| Compound | Space group | Method | Result |
|---|---|---|---|
| D022 Ga₃Nb | - | DFT (r2SCAN) | cell volume V (8 atoms) 125.4 Å³ |
| zirconium(IV) selenide | P4₂/nmc | PET-OMAD-S (machine-learned potential) | volume of the unit cell (Z = 2) 139.8 Å³ |
| CeYGa4 | P6/mmm | DFT (r2SCAN) | cell volume V (Z = 1) 130.3 Å³; volume per atom 21.72 Å³ |
| Al6Si5 | R-3c | DFT-PBEsol | cell volume (hexagonal axes) 1257 Å³; number of atoms in the cell 66; volume per atom 19.04 Å³ |
| Rb₃As₂Br₉ | P-3m1 | r²SCAN+rVV10 | cell volume V (14 atoms) 450.8 Å³ |
| rocksalt hafnium(III) nitride | Fm-3m | DFT-PBE | cell volume V (Z = 4) 93.25 Å³ |
| GaNa₂I₃ | Immm | DFT (LDA) | cell volume 380.6 Å³; number of atoms in the cell 12; volume per atom 31.71 Å³ |
| RhBa₂O₄ | I4/mmm | DFT (r2SCAN) | unit-cell volume 213.6 Å³; number of formula units Z 2 |